Simulation summary

| Formula | Space group | Functional | Result |
|---|---|---|---|
| YRh6Zn5 | Immm | r2SCAN meta-GGA | imaginary dielectric function ε2 (interband only) at 0.5 eV 77; imaginary dielectric function ε2 (interband only) at 0.75 eV 30; imaginary dielectric function ε2 (interband only) at 1 eV 21; imaginary dielectric function ε2 (interband only) at 1.25 eV 20; imaginary dielectric function ε2 (interband only) at 1.5 eV 18; imaginary dielectric function ε2 (interband only) at 2 eV 17 |
| Sc4C2TeSe | P-6m2 | r2SCAN meta-GGA | imaginary dielectric function ε2 (interband only) at 3 eV 7.4; imaginary dielectric function ε2 (interband only) at 5 eV 8.9 |